DFT results

barium titanium trisulfide (space group R3m, No. 160) was studied in DFT-PBE, where its unit-cell volume (hexagonal axes, Z = 3) equals 345.0 Å³ and its volume per atom equals 23.00 Å³. Within r2SCAN+rVV10, ScZr3Si4Te4 (space group P4mm) is found to have a unit-cell volume of 267.6 Å³ and a number of atoms in the cell of 12. greenockite (cadmium(II) sulfide) was studied in DFT-r2SCAN, where its unit-cell volume (Z = 2) equals 101.9 Å³. Within DFT-r2SCAN, LiCa2CuN2 (lithium calcium copper nitride) (space group P42/mnm, No. 136) is found to have a unit-cell volume of 182.5 Å³ and a number of formula units Z of 2. LaIrAs (space group I41md) was studied in DFT-r2SCAN, where its unit-cell volume (Z = 4) equals 265.7 Å³. Within DFT-PBE, BaHfCl6 (barium hafnium chloride) (space group Fddd, No. 70) is found to have a unit-cell volume (Z = 8) of 2330 Å³. antifluorite disodium telluride was studied in DFT (LDA), where its unit-cell volume equals 359.6 Å³, its number of atoms in the cell equals 12 and its volume per atom equals 29.96 Å³. β-Nb2C (space group P-31m) was studied in DFT-r2SCAN, where its unit-cell volume (9 atoms) equals 126.4 Å³.